| compound | space group | experimental value | theory | formation energy [eV per atom] |
|---|---|---|---|---|
| K5RbAu4BrCl | Imm2 | - | DFT-r2SCAN | -0.90 |
| C15 LuRh2 | Fd-3m | - | optB88-vdW | -0.76 |
| HfRuIrIn | F-43m | - | DFT-r2SCAN | -0.70 |
| AgAuS2 | C2/m | - | r2SCAN+SOC | -0.15 |
| Sr3GeS | Pm-3m | - | DFT-PBEsol | -0.91 |
| BaSr4N2O2 | C2/m | - | r2SCAN+D3(BJ) | -1.54 |
| Sc2Co3Ge4 | Cmce | - | DFT-r2SCAN | -0.48 |
| PbS | P-1 | PbS (Fm-3m): formation enthalpy -100 kJ/mol (298 K) | r2SCAN+rVV10 | -0.63 |